Computed values

We ran HSE06 on MnFeSiO4 (space group Pnma) and found that its calculated minimum direct energy gap is 3.13 eV.
We ran r2SCAN on V₃W (space group Cmcm) and found that its E_f is -0.04 eV atom⁻¹.